r²SCAN+U predicts that orthorhombic MoO2H in Pmn2_1 has a lowest optical phonon frequency ω_opt(Γ) of 156 cm⁻¹.